DFT results

With PBEsol, we obtain for an Ir dopant on a Ni site (Ir_Ni) in tetragonal FePt2Ni intermetallic in P4/mmm, #123 (1 in every 8 substituted) a density of states within about 0.4 eV of the Fermi level of 0.997 states/eV per atom, a spin polarisation near the Fermi level of -45.82 %, a net spin moment of the cell of 36.35 μB and a largest spin moment on one atom of 3.145 μB. Calculations on CrB-type YCo in Cmcm with r2SCAN (remark: without LO-TO splitting) yield a highest zone-center phonon of 273 cm-1. Calculations on rhombohedral lithium lead indium iodide (LiPb2InI6) in R3, #146 with r2SCAN+rVV10 yield an energy above hull of 55 meV/atom, a cohesive energy of 2.68 eV/atom, a density of 5.33 g/cm³ and a formation energy with spin-orbit coupling of -0.704 eV/atom. With r2SCAN, we obtain for CsMn(SCN)3 in P21/c an elastic constant (C46) of 1.1 GPa.